First-principles data

formula, space group, case, theory, remark, calculated bandgap [eV]
titanite-type CaGe2O5, "C2/c, monoclinic", under biaxial strain of +2% in the (001) plane, HSE06, -, 4.39
Cu6Sn, "R-3m, rhombohedral", under biaxial strain of +2.25% in the (10-10) plane, HSE06, -, 0.00
LaTlS2, R-3m, -, PBEsol, -, 1.84
MgSc2I6, C2/m, -, HSE06, -, 0.44
RaSr3Br8, "I4/mmm, tetragonal", -, r²SCAN+rVV10, -, 4.69
Bi-2234 (Sr2Ca3Bi2Cu4O12), -, -, HSE06, -, 0.00
TbB3O6, Pbcn, -, HSE06, 4f levels left out, 7.22
Cs3PmAc2Te6, "C2/m, monoclinic", -, HSE06, 4f levels left out, 2.31